Q: What does DFT (r2SCAN) give for WAl12 (Im-3)?
A: The bare conduction-electron plasma energy E_p is 3.70 eV, the lowest-energy plasmon is 17.15 eV, the Q_LSP (−ε′/ε″) at 633 nm is 0.23, the solar absorptance at zero transmittance is 30 %, the visible light transmittance of a 10 nm film is 9 % and the average interband ε₂ between 800 and 2500 nm is 72.